Computed values

Q: What does r²SCAN give for NiFeTa₄B₄ (P4/mnc, no. 128)?
A: The μ_0M (r2SCAN) is 0.00 T.

Task: estimate the r²SCAN result for FeRb₂F₅ (P4/mmm, no. 123).
Answer: μ_0M (r2SCAN) 0.00 T

Q: What does r²SCAN give for Ir₂Co₂Fe (P6₃/mmc, no. 194)?
A: The μ_0M (r2SCAN) is 0.19 T.

Task: estimate the r²SCAN result for ordered MnSb₀.₂₅As₀.₇₅ (P6̄m2, no. 187).
Answer: μ_0M (r2SCAN) 1.17 T, anisotropy field μ0H_A (self-consistent r2SCAN) -1.4 T, upper bound on (BH)_max from self-consistent r2SCAN 0 kJ/m³ and self-consistent r2SCAN magnetic hardness parameter 0.00